NpPa$_2$CdO$_8$ (#119) by r2SCAN shifted to the HSE06 gap → refractive index at long wavelengths 2.18, electronic permittivity 4.74, refractive index at 589 nm 2.23, birefringence at long wavelengths 0.003, birefringence at 589 nm 0.003, Abbe number 30
TaPt5 (Cmmm) by r2SCAN → plasma frequency 4.50 eV, rms Fermi velocity 4.25 ×10⁵ m/s, resistivity times mean free path 11.4 ×10⁻¹⁶ Ω m², lowest plasma frequency 3.61 eV, highest plasma frequency 4.94 eV, resistivity times mean free path along best axis 9.87 ×10⁻¹⁶ Ω m²
Ca$_3$TeO$_6$ (#148), at 300 K by r2SCAN → frequency below which heat is carried (50%) 62 cm-1, frequency below which heat is carried (90%) 237 cm-1
AuPdLaGe$_2$ (100) (#129), 8.8 Å film by r2SCAN+SOC → surface energy 1.12 J/m²
NiSrF$_6$ (#166), at 4 GPa by HSE06+BSE → energy of the lowest bright exciton 2.901 eV
ZrSrO$_3$ (#62), $\mathrm{F_{O}}$, site 4c at 0.48 0.25 0.57, in the growth that favours it most by r2SCAN with HSE06 band edges (remark: further charges may be stable) → formation energy with Fermi level at valence band top (charge +1) -3.90 eV
ZrCa$_2$F$_8$ (#121) by r2SCAN → bulk modulus 91 GPa
NaFr$_3$Br$_4$ (#65) by r2SCAN+rVV10 → mean Bader charge (Fr) 0.84 e, mean Bader charge (Na) 0.90 e, mean Bader charge (Br) -0.85 e
Bi$_2$Ca$_2$Ba$_2$Se (#139) by r2SCAN with spin–orbit coupling (remark: The undoped crystal's own electrons and holes change the coefficient by 10 μV/K or more up to 10¹⁸ per cm³ at 600 K and up to 10¹⁹ at 900 K, and the second set's often at heavier doping and lower temperature too. Those values hang on the gap, and on giving electrons and holes the same relaxation time. r2SCAN usually makes a gap too narrow. HSE06 gives these bands a gap of 0.45 eV) → undoped Seebeck coefficient with scattering by density of states (300 K) -166 μV/K, undoped Seebeck coefficient with scattering by density of states (600 K) -127 μV/K, undoped Seebeck coefficient with scattering by density of states (900 K) -86 μV/K
Tc$_2$HgPbO$_8$ (#166) by r2SCAN → electrons per atom (filled shells, Pb 6s) 1.9, band centre from the valence band top (filled shells, Pb 6s) -6.81 eV, electrons per atom (filled shells, Pb 6p) 0.7, band centre from the valence band top (filled shells, Pb 6p) -5.21 eV, electrons per atom (filled shells, Hg 5d) 10, band centre from the valence band top (filled shells, Hg 5d) -3.75 eV
Rb2CoCrSe4 (Fddd) by r2SCAN+rVV10 → formation energy -0.89 eV per atom
Pt$_3$LaSi (#107) by r2SCAN → field gradient Vzz (La) 2.79 ×10²¹ V/m², field gradient's asymmetry (La) 0.00, quadrupole coupling size (La) 13.9 MHz, highest NQR line (La) 2.98 MHz, field gradient Vzz (Si) -2.52 ×10²¹ V/m², field gradient's asymmetry (Si) 0.00